Calculated properties

| Crystal | Symmetry | Functional | Cell volume (Z = 8) [Å³] | Volume per atom [Å³] |
|---|---|---|---|---|
| MoMn3As3 | C2/m | r2SCAN+rVV10 | 927.9 | 16.57 |